Simulation summary

1. Co$_{2}$NiSi$_{6}$ (No. 164): DFT-r2SCAN density of states N(E) averaged over approximately E$_{F}$ ± 0.2 eV 0.209 states/eV per atom
2. Ca$_{2}$GeO$_{4}$ (No. 40), using the Sr$_{2}$GeO$_{4}$ cell parameters: SCAN electron effective mass 0.41 m_0
3. U6O11 (Cm): r2SCAN+U ΔE$_{f}$ -3.56 eV/atom
4. GeF$_{2}$ (No. 19), holes: r2SCAN + SOC S (600 K, doping 1e+18 cm⁻³) 707 μV K⁻¹, S (600 K, doping 1e+19 cm⁻³) 509 μV K⁻¹, S (600 K, doping 1e+20 cm⁻³) 313 μV K⁻¹, S (600 K, doping 1e+21 cm⁻³) 139 μV K⁻¹
5. K-phase YSiO$_{2}$N (No. 15), phosphorus incorporated on the silicon sublattice (P$_\text{Si}$), 8f site at (0.08, 0.17, 0.63), most favorable growth conditions for the defect: r2SCAN with HSE06 band edges (remark: further charges may be stable; By its imaginary polar vibration the perfect crystal would distort at 0 K, and these numbers are for the undistorted form) formation energy at the VBM for charge state +1 -3.01 eV, formation energy at the VBM for charge state -1 5.79 eV
6. P63/mmc Mg(0001) on P4/mmm FeNi(101): r2SCAN+rVV10 W$_{sep}$ 2.68 J/m^2, minimum interfacial distance 2.49 Å, work function of Mg minus that of FeNi -1.12 eV
7. K$_{2}$ScSbTe$_{4}$ (No. 10): r2SCAN+rVV10 energy separation ΔE to the next valence band 0.31 eV
8. Ba$_{2}$CoTiO$_{6}$ (No. 12): r2SCAN+U zz component of the Ti electric-field-gradient tensor in its principal axis system -1.27 ×10²¹ V/m², EFG asymmetry parameter η at the Ti site 0.86, Ti quadrupolar coupling magnitude 7.58 MHz, highest Ti NQR frequency 1.50 MHz
9. Sc$_{6}$P$_{5}$Cl (No. 12): DFT-r2SCAN orbital-resolved DOS at E$_{F}$ for Sc 3d (eV⁻¹ per Sc atom) 0.51, orbital-resolved DOS at E$_{F}$ for P 3p (eV⁻¹ per P atom) 0.058, orbital-resolved DOS at E$_{F}$ for Cl 3p (eV⁻¹ per Cl atom) 0.042
10. Ti$_{4}$SiC$_{2}$ (No. 63): DFT-r2SCAN zz component of the Si electric-field-gradient tensor in its principal axis system 2.20 ×10²¹ V/m², EFG asymmetry parameter η at the Si site 0.31, zz component of the C electric-field-gradient tensor in its principal axis system -0.48 ×10²¹ V/m², EFG asymmetry parameter η at the C site 0.44
11. Mg$_{2}$Ga$_{5}$ (No. 139): DFT-r2SCAN orbital-resolved DOS at E$_{F}$ for Ga 4s (eV⁻¹ per Ga atom) 0.044, orbital-resolved DOS at E$_{F}$ for Ga 4p (eV⁻¹ per Ga atom) 0.25
12. wurtzite ZnO (No. 186), chlorine-silicon pair (Cl$_\text{O}$–Si$_\text{Zn}$): PBE0 pairing energy for Cl$_\text{O}^{+1}$ + Si$_\text{Zn}^{+2}$ -> (Cl$_\text{O}$-Si$_\text{Zn}$)$^{+3}$ (positive if bound) -1.38 eV
13. Rb2Pu3O8(SeO3)2 (P-1): r2SCAN+U valence band edge splitting ΔE$_{v}$ between spin channels 0.27 eV, width of the fully spin-polarized energy window above the CBM 0.47 eV
14. ScIn$_{2}$O$_{2}$ (No. 166): DFT-r2SCAN G 27 GPa, Young's modulus 72 GPa
15. LaRu$_{2}$In$_{2}$B (No. 123): DFT-r2SCAN imaginary part of the interband dielectric function at 3 eV 13, imaginary part of the interband dielectric function at 5 eV 7.6
16. BaOs(PO$_{4}$)$_{2}$ (No. 12): DFT-r2SCAN mean atomic volume 13.8 Å³ per atom
17. CaS$_{3}$ (No. 113): optB88-vdW electron effective mass 0.57 m_0
18. YHBr$_{2}$ (No. 194): r2SCAN+D3(BJ) hole eff. mass (directional harmonic avg.) 1.748 m_0
19. Sr$_{3}$Al$_{2}$As$_{4}$ (No. 15), magnesium incorporated on the aluminum sublattice (Mg$_\text{Al}$): r2SCAN+rVV10 with HSE06 band edges (remark: further charges may be stable) number of unpaired electrons per defect of charge 0 1, number of unpaired electrons per defect of charge -1 0.00
20. SrS$_{2}$ (No. 140): DFT-r2SCAN bulk modulus B$_{0}$ 53 GPa
21. ZrTiSe2Te2 (P2/m): DFT (LDA) computed VBM–CBM gap 0.00 eV
22. HfRh$_{8}$Sb$_{2}$ (No. 71): DFT-r2SCAN imaginary part of the interband dielectric function at 3 eV 15, imaginary part of the interband dielectric function at 5 eV 8.8
23. TaAsSe (No. 71): vdW-DF3-opt1 density of states N(E) averaged over approximately E$_{F}$ ± 0.2 eV 0.513 states/eV per atom
24. V$_{2}$Fe$_{4}$Al$_{3}$ (No. 164): r2SCAN + SOC magnetocrystalline anisotropy energy per unit volume 0.31 MJ/m³, E$_{MCA}$ 0.054 meV per magnetic atom